With r2SCAN0, we obtain for PtSnSi<sub>22</sub>O<sub>48</sub> (C2/m) a unit cell volume of 1139 Å³ and a number of atoms in the cell of 144.
With r²SCAN, we obtain for half-Heusler NbCoSn a unit cell volume (Z = 4) of 208.6 Å³.
Calculations on Nb<sub>2</sub>Ti<sub>3</sub>N<sub>5</sub> (I4/mmm) with r²SCAN yield a unit cell volume (Z = 2) of 201.1 Å³ and a volume per atom of 10.06 Å³.
With TPSS, we obtain for GaScAl2N4 (I-4m2) a unit cell volume (16 atoms) of 153.6 Å³ and a volume per atom of 9.600 Å³.
With HSE06, we obtain for Ti2Mo2C3N (Cmmm) a unit cell volume of 159.5 Å³ and a number of formula units Z of 2.
With r²SCAN, we obtain for Mg<sub>3</sub>NbFe<sub>8</sub> (R3m) a unit cell volume (hexagonal axes) of 504.7 Å³, a number of atoms in the cell of 36 and a volume per atom of 14.02 Å³.
Calculations on NiAuCu<sub>2</sub>Sn<sub>4</sub> (P3m1) with SevenNet-l3i5 (machine-learned potential) yield a unit cell volume of 157.9 Å³ and a number of atoms in the cell of 8.
Calculations on WSi (P-6m2) with PBE yield a unit cell volume (Z = 1) of 30.11 Å³.
With PBE+U, we obtain for BiNi6PO12 (F-43m) a unit cell volume of 859.2 Å³, a number of atoms in the cell of 80 and a volume per atom of 10.74 Å³.
Calculations on LiMgCl3 (C2/m) with r²SCAN yield a unit cell volume (20 atoms) of 410.6 Å³.
Calculations on FrCsAgInCl<sub>6</sub> (F-43m) with r²SCAN yield a unit cell volume of 1174 Å³ and a number of formula units Z of 4.
Calculations on LaTi<sub>26</sub>Tc<sub>27</sub> (Pm-3m) with r²SCAN yield a unit cell volume (Z = 1) of 806.2 Å³.
With r2SCAN+D3(BJ), we obtain for AlTaSe<sub>4</sub> (P2/m) a unit cell volume (6 atoms) of 139.4 Å³.
Calculations on FrNa<sub>2</sub>P (Pmmn) with PBEsol yield a unit cell volume of 253.6 Å³ and a number of formula units Z of 2.
Calculations on Pd<sub>6</sub>Te<sub>5</sub>Se (R32) with PET-OMat-S (machine-learned potential) yield a unit cell volume (hexagonal axes) of 774.0 Å³ and a number of atoms in the cell of 36.
With HISS, we obtain for Hf<sub>5</sub>Cd<sub>4</sub>Al (P4/mmm) a unit cell volume of 205.8 Å³ and a number of formula units Z of 1.
With r2SCAN+SOC, we obtain for Ru<sub>2</sub>Ge (Immm) a unit cell volume (6 atoms) of 86.23 Å³.
With PET-OMat-S (machine-learned potential), we obtain for Nb<sub>2</sub>W<sub>3</sub>Mo<sub>2</sub> (C2/m) a unit cell volume (14 atoms) of 232.1 Å³ and a volume per atom of 16.58 Å³.
Calculations on Mo<sub>5</sub>O<sub>14</sub>Cl<sub>2</sub> (Cm) with r²SCAN yield a unit cell volume of 1301 Å³ and a number of atoms in the cell of 84.
With r2SCAN+rVV10, we obtain for Ac2MgHfTe6 (P21/c) a unit cell volume (Z = 4) of 1262 Å³.
Calculations on Cs<sub>7</sub>Rb<sub>2</sub>AuO (Cmcm) with r²SCAN yield a unit cell volume (44 atoms) of 3466 Å³.
With PBEsol, we obtain for Ti2TaNbSi8 (Cm) a unit cell volume of 342.0 Å³ and a number of atoms in the cell of 24.
With r2SCAN+U, we obtain for KNa<sub>4</sub>F<sub>5</sub> (I4/mmm) a unit cell volume of 276.4 Å³ and a number of formula units Z of 2.
Calculations on LiLa<sub>2</sub>VO<sub>6</sub> (P-1) with r²SCAN yield a unit cell volume (Z = 2) of 279.4 Å³.